DFT results

Cs2Ag2HfSe3S [P1] by DFT-LDA (remark: doubtful: it includes the strain energy of another functional's geometry) -> energy of mixing from Cs2Ag2HfSe4 and Cs2Ag2HfS4 in the C222 structure 1.098 meV/atom